First-principles data

r2SCAN+rVV10 predicts that α-MgSO4 has a total magnetic moment per formula unit of 0.00 μB. DFT (r2SCAN) gives Ag3 Au1 Hf2 [P4mm] a net magnetic moment of 0.00 μB per formula unit. DFT (r2SCAN) predicts that NbIr2B2 [C2/m] has a total moment μ_tot of 0.00 μB per formula unit. rev-vdW-DF2 predicts that Cl2 H1 Tb1 [P6_3/mmc] (remark: 4f moments left out) has a net moment per formula unit of 0.00 μB. DFT (r2SCAN) gives Cr1 Cs1 I6 Mn1 [Cmcm] a magnetic moment per formula unit of 8.00 μB. r2SCAN+rVV10 predicts that C1 S1 Ta2 [P6_3/mmc] has a net moment per formula unit of 0.00 μB. DFT (r2SCAN) predicts that RhBe3Zn2 [R-3m] has a magnetic moment of 0.00 μB/formula unit. r2SCAN+D4 gives Ta1 Te6 Zr1 [Pm] a M_tot per f.u. of 0.00 μ_B. DFT (LDA) gives Ba1 Br6 Cs2 Mn1 [P-3m1] (remark: another spin order may be lower) a magnetic moment of 5.0 μB/formula unit. DFT (r2SCAN) gives Ir5 Os7 [R-3] a magnetic moment of 0.00 μB per formula unit. optB86b-vdW gives Hf1 S1 Si1 [P4/nmm] a total spin moment of 0.00 μB per formula unit. r2SCAN+U predicts that O4 Sn1 V1 [Cmmm] has a total spin moment of 1.00 μB/formula unit.